First-principles data

The (001) facet of Os-Ir compound OsIr$_{2}$ (Cmcm, orthorhombic) was studied in RPBE, where its non-dissociative N$_{2}$ adsorption energy with the RPBE functional equals -0.39 eV.